Crystal & Space group & Theory & Result \\
\hline
Cd3SeTe2 & P3m1, No. 156 & Stillinger-Weber (force field) & cell volume 190.8 Å³; number of atoms in the cell 6 \\
HfAgCu & P4/nmm & HSE12+SOC & cell volume 101.4 Å³; number of formula units Z 2 \\
NiRuSi & Pnma, No. 62 & GGA-PBEsol & cell volume (12 atoms) 141.1 Å³; volume per atom 11.76 Å³ \\
TiSiO4 (titanium orthosilicate) & Cmmm, No. 65 & r²SCAN & cell volume (12 atoms) 109.4 Å³ \\
Pt7Co & Fm-3m, No. 225 & OFR2 & cell volume (Z = 4) 471.6 Å³ \\
PdNb2Se3S3 & Cm & rVV10 & cell volume (Z = 2) 386.4 Å³ \\
Cs2Sb2STe3 & P1 & r²SCAN & cell volume 361.9 Å³; number of atoms in the cell 8; volume per atom 45.23 Å³ \\
Cu3TaSe4 (copper tantalum selenide) & P-43m, No. 215 & r2SCAN+rVV10 & cell volume 176.8 Å³; number of atoms in the cell 8; volume per atom 22.11 Å³ \\
In2CuCa & Cmcm, No. 63 & r²SCAN & cell volume (Z = 4) 354.0 Å³ \\
Mo4Ti3Ta & Pmmm, No. 47 & r²SCAN & cell volume 127.6 Å³; number of atoms in the cell 8; volume per atom 15.95 Å³ \\
NaMg2MnO4 & P4/mbm & GGA-PBE & cell volume (16 atoms) 162.4 Å³ \\
GdRhAgIn3 & Pmma & PBE+U & cell volume (12 atoms) 266.6 Å³ \\